Calculated properties

crystal, symmetry, system, theory, remark, result
ZnCd₂Se₂S, #36, "Cd(Zn) defect, under the most favorable growth conditions for the defect", r²SCAN+rVV10 with HSE06 band edges, -, formation energy with Fermi level at valence band top (charge 0) 0.01 eV
Sr₃GeO₅, #130, "Srᵢ defect, under the most favorable growth conditions for the defect", r²SCAN with HSE06 band edges, further charges may be stable, formation energy with Fermi level at valence band top (charge +1) 2.78 eV; formation energy with Fermi level at valence band top (charge 0) 5.77 eV
FeSi₄As₄, #1, "O(As) defect, 1a site (0.76, 0.66, 0.57), most favorable growth conditions for the defect", r²SCAN with HSE06 band edges, -, formation energy with Fermi level at valence band top (charge +1) 1.54 eV; formation energy with Fermi level at valence band top (charge 0) 2.84 eV; formation energy with Fermi level at valence band top (charge -1) 4.19 eV; formation energy with Fermi level at valence band top (charge -2) 6.11 eV; formation energy with Fermi level at valence band top (charge -3) 7.97 eV
AgLaBaSe₂S, #63, "V(Se) defect, under the most favorable growth conditions for the defect", r²SCAN+rVV10 with HSE06 band edges, further charges may be stable, formation energy with Fermi level at valence band top (charge +2) 0.32 eV; formation energy with Fermi level at valence band top (charge +1) 1.36 eV; formation energy with Fermi level at valence band top (charge 0) 2.81 eV
Bi₂AsS₂, #12, "V(As) defect, under the most favorable growth conditions for the defect", r²SCAN+rVV10 with HSE06 band edges, -, formation energy with Fermi level at valence band top (charge +2) 1.90 eV; formation energy with Fermi level at valence band top (charge +1) 0.96 eV; formation energy with Fermi level at valence band top (charge 0) 1.37 eV; formation energy with Fermi level at valence band top (charge -1) 1.84 eV
Cu2ZnSnSe3S, P1, "Se on S's site, in the growth that favours it most", r²SCAN with HSE06 band edges, -, formation energy with Fermi level at valence band top (charge 0) -0.09 eV
Sr₃SbBO₃, #194, "V(O) defect, under the most favorable growth conditions for the defect", r²SCAN with HSE06 band edges, -, formation energy with Fermi level at valence band top (charge +2) 0.07 eV; formation energy with Fermi level at valence band top (charge +1) 0.46 eV; formation energy with Fermi level at valence band top (charge 0) 1.43 eV; formation energy with Fermi level at valence band top (charge -1) 4.50 eV; formation energy with Fermi level at valence band top (charge -2) 7.87 eV
WMoTe2Se2, P-6m2, "interstitial H, in the growth that favours it most", r²SCAN+rVV10 with HSE06 band edges, -, formation energy with Fermi level at valence band top (charge +1) 0.29 eV; formation energy with Fermi level at valence band top (charge 0) 1.31 eV
HgNO₄H, #14, "Liᵢ defect, at the chemical potentials of the host's decomposition phases", r²SCAN+rVV10 with HSE06 band edges, further charges may be stable, formation energy with Fermi level at valence band top (charge +1) -1.06 eV
La2MgGeO6, R-3, "N on O's site, in the growth that favours it most", r²SCAN with HSE06 band edges, -, formation energy with Fermi level at valence band top (charge +2) 0.25 eV; formation energy with Fermi level at valence band top (charge 0) 2.95 eV; formation energy with Fermi level at valence band top (charge -1) 5.00 eV
TiSi₂O₆, #15, "F(O) defect, 8f position, fractional coordinates 0.14, 0.24, 0.22, synthesis conditions most favouring the defect", r²SCAN with HSE06 band edges, further charges may be stable, formation energy with Fermi level at valence band top (charge +1) -3.31 eV; formation energy with Fermi level at valence band top (charge 0) 0.66 eV
α-BeCl₂, -, "V(Be) defect, under the most favorable growth conditions for the defect", r²SCAN+rVV10 with HSE06 band edges, -, formation energy with Fermi level at valence band top (charge +2) 3.21 eV; formation energy with Fermi level at valence band top (charge +1) 2.93 eV; formation energy with Fermi level at valence band top (charge 0) 3.40 eV; formation energy with Fermi level at valence band top (charge -1) 5.16 eV; formation energy with Fermi level at valence band top (charge -2) 9.57 eV
RhSbAs, #14, "V(Rh) defect, under the most favorable growth conditions for the defect", r²SCAN with HSE06 band edges, further charges may be stable, formation energy with Fermi level at valence band top (charge +1) 2.81 eV; formation energy with Fermi level at valence band top (charge 0) 2.79 eV; formation energy with Fermi level at valence band top (charge -1) 3.22 eV; formation energy with Fermi level at valence band top (charge -3) 4.51 eV
YScSe3, C2/m, "Co on Sc's site, site 2a at 0 0 0, in the growth that favours it most", r²SCAN+rVV10 with HSE06 band edges, -, formation energy with Fermi level at valence band top (charge +2) 1.88 eV; formation energy with Fermi level at valence band top (charge +1) 1.38 eV; formation energy with Fermi level at valence band top (charge 0) 1.21 eV; formation energy with Fermi level at valence band top (charge -1) 1.77 eV; formation energy with Fermi level at valence band top (charge -2) 3.18 eV
zincblende MgTe, -, "Fe(Mg) defect, under the most favorable growth conditions for the defect", r²SCAN+rVV10 with HSE06 band edges, -, formation energy with Fermi level at valence band top (charge +1) -0.27 eV; formation energy with Fermi level at valence band top (charge 0) 0.61 eV; formation energy with Fermi level at valence band top (charge -1) 3.18 eV
polar orthorhombic ZrO₂, -, "Be(Zr) defect, under the most favorable growth conditions for the defect", r²SCAN with HSE06 band edges, further charges may be stable, formation energy with Fermi level at valence band top (charge 0) 4.10 eV; formation energy with Fermi level at valence band top (charge -1) 6.04 eV; formation energy with Fermi level at valence band top (charge -2) 7.11 eV